PbBi6O4(PO4)4 (P-1), electrons
functional: HSE06 + SOC
Seebeck coefficient S at T = 300 K and doping concentration 1e+18 cm⁻³: -594 μV/K
Seebeck coefficient S at T = 300 K and doping concentration 1e+19 cm⁻³: -396 μV/K
Seebeck coefficient S at T = 300 K and doping concentration 1e+20 cm⁻³: -206 μV/K
Seebeck coefficient S at T = 300 K and doping concentration 1e+21 cm⁻³: -56 μV/K

PbTa2V2O11 (R-3m), holes
functional: HSE06 + SOC
Seebeck coefficient S at T = 300 K and doping concentration 1e+18 cm⁻³: 623 μV/K
Seebeck coefficient S at T = 300 K and doping concentration 1e+19 cm⁻³: 425 μV/K
Seebeck coefficient S at T = 300 K and doping concentration 1e+20 cm⁻³: 232 μV/K
Seebeck coefficient S at T = 300 K and doping concentration 1e+21 cm⁻³: 112 μV/K